Simulation summary

## Ga2AlAsSb2 (I-4m2), -2% uniaxial strain along [110]
HSE06 results
calculated band-gap energy: 0.00 eV

## (010)-oriented Rh₄ScSi₂ surface (Pnma)
r2SCAN results
workfunction: 4.46 eV

## SnAlSbO₆ (P3̄1c), Vac_{Sb} center, growth conditions most conducive to defect formation
r²SCAN with HSE06 band edges results
remark: further charges may be stable
formation energy (charge -3, Fermi level at VBM): 17.20 eV
formation energy (charge -4, Fermi level at VBM): 20.74 eV
formation energy (charge -5, Fermi level at VBM): 24.67 eV

## Sr2Pt4In3 (Cmce)
r2SCAN results
principal EFG component Vzz at the Sr site: 3.28 ×10²¹ V/m²
Sr quadrupolar asymmetry parameter ηQ: 0.07
magnitude of e²qQ/h at the Sr site: 24.2 MHz
highest ν_NQR(Sr): 4.03 MHz